{"formula": "K2Th2SnTe6", "sg": "C2/m", "xc": "r2SCAN+rVV10", "per-atom electron population of the occupied K(3p) states": 6.0, "occupied K 3p band centre relative to the VBM [eV]": -13.83, "per-atom electron population of the occupied Th(6d) states": 2.4, "per-atom electron population of the occupied Th(5f) states": 0.6, "occupied Th 5f band centre relative to the VBM [eV]": -1.07, "per-atom electron population of the occupied Sn(5s) states": 1.9}
{"formula": "Ag2ZrCl6", "sg": "R-3, no. 148", "case": "+2% (0001) biaxial strain", "xc": "r2SCAN+D3(BJ)", "unit cell dimension a [angstrom]": 6.717, "c [angstrom]": 17.23, "density [g/cm3]": 3.847, "average nearest-neighbour interatomic distance [angstrom]": 2.505, "minimum first-shell distance around Zr [angstrom]": 2.478, "longest Zr–neighbour distance in the first coordination sphere [angstrom]": 2.478}
{"formula": "BaSiN2", "sg": "Cmce, no. 64", "case": "nitrogen self-interstitial, growth conditions giving the lowest defect formation energy", "xc": "r2SCAN with HSE06 band edges", "formation energy (charge +3, Fermi level at VBM) [eV]": 3.45, "formation energy (charge +2, Fermi level at VBM) [eV]": 2.67, "formation energy (charge 0, Fermi level at VBM) [eV]": 3.60, "formation energy (charge -1, Fermi level at VBM) [eV]": 5.42, "formation energy (charge -2, Fermi level at VBM) [eV]": 8.90}
{"formula": "Sc2Mo3O12", "sg": "Pbcn", "case": "N on O's site, site 8d at 0.03 0.32 0.42", "xc": "r2SCAN with HSE06 band edges", "number of unpaired electrons in the +3 charge state": 0.00, "number of unpaired electrons in the +2 charge state": 1, "number of unpaired electrons in the +1 charge state": 0.00, "number of unpaired electrons in the 0 charge state": 1, "number of unpaired electrons in the -1 charge state": 0.00}